First-principles data

formula & symmetry & case & theory & relaxation energy (hole capture at charge -1) [eV] & mean phonon energy (hole capture at charge -1) [meV] & lower bound on the Huang Rhys factor (hole capture at charge -1) \\
\hline
AlIn2N3 & Cmc21 & C_N defect, Wyckoff position 8b at (0.15, 0.18, 0.6) & r2SCAN with HSE06 band edges & 0.35 & 50 & 7.0 \\